First-principles data

Hf3TaB4 (Pm) was studied in r²SCAN, where its zz component of the Ta electric-field-gradient tensor in its principal axis system equals 13.5 ×10²¹ V/m², its asymmetry parameter η of the Ta EFG tensor equals 0.27, its Ta quadrupolar coupling constant CQ (absolute value) equals 1032 MHz and its maximum tantalum nuclear quadrupole resonance (NQR) frequency equals 220 MHz.